Simulation summary

compound; symmetry; method; result
Zn₂HgSSe₂; Cmc2₁; SevenNet-l3i5 (machine-learned potential); cell volume (Z = 4) 592.4 Å³
B2 AuZn; Pm-3m; PET-OMat-S (machine-learned potential); unit cell volume (Z = 1) 32.33 Å³